- La6CoRu2Au (R3): DFT-r2SCAN electrons per atom (filled shells, Ru 4d) 7.5, band centre from the Fermi level (filled shells, Ru 4d) -1.85 eV, electrons per atom (filled shells, Au 5d) 9.5, band centre from the Fermi level (filled shells, Au 5d) -5.28 eV
- LaYNiCu (F-43m): DFT-r2SCAN electrons per atom (filled shells, Ni 3d) 8.9, band centre from the Fermi level (filled shells, Ni 3d) -1.73 eV, electrons per atom (filled shells, Cu 3d) 9.7, band centre from the Fermi level (filled shells, Cu 3d) -3.22 eV
- Sr3ZnCoO6 (C2/c): r2SCAN+U electrons per atom (filled shells, Zn 3d) 9.9, band centre from the valence band top (filled shells, Zn 3d) -4.67 eV, electrons per atom (filled shells, Co 3d) 6.9, band centre from the valence band top (filled shells, Co 3d) -3.42 eV, electrons per atom (filled shells, O 2p) 5.2, band centre from the valence band top (filled shells, O 2p) -1.99 eV
- Y5NiS4 (C2/m): DFT-r2SCAN electrons per atom (filled shells, Y 4d) 2.1, electrons per atom (filled shells, Ni 3d) 8.9, band centre from the Fermi level (filled shells, Ni 3d) -2.01 eV, electrons per atom (filled shells, S 3p) 4.7, band centre from the Fermi level (filled shells, S 3p) -5.11 eV
- UCoAl4 (P-62m): DFT-r2SCAN electrons per atom (filled shells, U 6d) 3.2, band centre from the Fermi level (filled shells, U 6d) -3.02 eV, electrons per atom (filled shells, U 5f) 3.0, band centre from the Fermi level (filled shells, U 5f) -0.71 eV, electrons per atom (filled shells, Co 3d) 8.0, band centre from the Fermi level (filled shells, Co 3d) -2.04 eV
- Ta2Ru5B2As (P4/mbm): DFT-r2SCAN electrons per atom (filled shells, Ta 5d) 3.7, band centre from the Fermi level (filled shells, Ta 5d) -3.27 eV, electrons per atom (filled shells, Ru 4d) 7.2, band centre from the Fermi level (filled shells, Ru 4d) -3.46 eV, electrons per atom (filled shells, B 2p) 2.5, band centre from the Fermi level (filled shells, B 2p) -4.99 eV
- La2ZrRh4Sb3 (P-4m2): DFT-r2SCAN electrons per atom (filled shells, La 5d) 2.1, band centre from the Fermi level (filled shells, La 5d) -2.35 eV, electrons per atom (filled shells, La 4f) 0.2, band centre from the Fermi level (filled shells, La 4f) -1.80 eV, electrons per atom (filled shells, Zr 4d) 3.0, band centre from the Fermi level (filled shells, Zr 4d) -2.43 eV
- Pb5ZnGa6S15 (Ama2): DFT-r2SCAN electrons per atom (filled shells, Pb 6s) 1.9, band centre from the valence band top (filled shells, Pb 6s) -6.60 eV, electrons per atom (filled shells, Pb 6p) 1.4, electrons per atom (filled shells, Zn 3d) 10, band centre from the valence band top (filled shells, Zn 3d) -5.81 eV, electrons per atom (filled shells, Ga 4s) 1.0
- KLaCdBr6 (P-31c): r2SCAN+rVV10 electrons per atom (filled shells, K 3p) 6.0, band centre from the valence band top (filled shells, K 3p) -11.52 eV, electrons per atom (filled shells, La 5d) 1.6, electrons per atom (filled shells, La 4f) 0.2, band centre from the valence band top (filled shells, La 4f) -0.54 eV, electrons per atom (filled shells, Cd 4d) 10
- Bi2FeTiO6 (P1): r2SCAN+U electrons per atom (filled shells, Ti 3d) 1.9, band centre from the valence band top (filled shells, Ti 3d) -4.58 eV, electrons per atom (filled shells, O 2p) 5.0, band centre from the valence band top (filled shells, O 2p) -3.98 eV
- Sc8P3NSe3 (R-3m): DFT-r2SCAN electrons per atom (filled shells, Sc 3d) 1.8, band centre from the Fermi level (filled shells, Sc 3d) -2.77 eV, electrons per atom (filled shells, P 3p) 4.1, band centre from the Fermi level (filled shells, P 3p) -3.49 eV, electrons per atom (filled shells, N 2p) 4.3, band centre from the Fermi level (filled shells, N 2p) -4.25 eV
- Sr6Ge2ON (Fm-3m): r2SCAN+rVV10 electrons per atom (filled shells, Ge 4s) 1.7, band centre from the Fermi level (filled shells, Ge 4s) -6.89 eV, electrons per atom (filled shells, Ge 4p) 4.2, band centre from the Fermi level (filled shells, Ge 4p) -0.58 eV, electrons per atom (filled shells, O 2p) 5.4, band centre from the Fermi level (filled shells, O 2p) -3.42 eV
- MnNi9Al2 (P4/mmm): DFT-r2SCAN electrons per atom (filled shells, Mn 3d) 5.7, band centre from the Fermi level (filled shells, Mn 3d) -2.59 eV, electrons per atom (filled shells, Ni 3d) 8.8, band centre from the Fermi level (filled shells, Ni 3d) -2.10 eV, electrons per atom (filled shells, Al 3p) 2.5, band centre from the Fermi level (filled shells, Al 3p) -4.33 eV
- Al4As2O9 (Pbam): DFT-r2SCAN electrons per atom (filled shells, O 2p) 5.1, band centre from the valence band top (filled shells, O 2p) -3.33 eV
- NpO2(NO3)2·3H2O (P-1): r2SCAN+rVV10 electrons per atom (filled shells, Np 6d) 1.6, band centre from the valence band top (filled shells, Np 6d) -4.33 eV, electrons per atom (filled shells, Np 5f) 3.7, band centre from the valence band top (filled shells, Np 5f) -2.04 eV, electrons per atom (filled shells, N 2p) 1.8, band centre from the valence band top (filled shells, N 2p) -8.50 eV
- Ca2Zn4In3Ga (P-4m2): DFT-r2SCAN electrons per atom (filled shells, Ga 4s) 1.4, band centre from the Fermi level (filled shells, Ga 4s) -6.05 eV, electrons per atom (filled shells, Ga 4p) 2.8, band centre from the Fermi level (filled shells, Ga 4p) -2.86 eV